Computed values

At the r²SCAN+SOC level, FeTiTe3 (space group P2_1/m) shows a magnetocrystalline anisotropy constant of 0.48 MJ/m³ and an E_MCA of 0.40 meV per magnetic atom. According to r²SCAN+SOC, TlZnCrF6 (space group P312) has a magnetocrystalline anisotropy constant of 0.013 MJ/m³, an E_MCA of 0.012 meV per magnetic atom and a net spin magnetization of 0.24 T.